At the r2SCAN meta-GGA level, Hf3RuAl3Ge2 (P-62m, hexagonal) shows a distance to the convex hull of 74 meV per atom, a cohesive energy of 5.53 eV per atom, a D(EF) of 0.50 per eV per atom, a bare linear specific-heat coefficient γb of 10.71 mJ/(mol K²), a ρ of 9.41 g cm⁻³ and a formation energy with SOC of -0.652 eV per atom.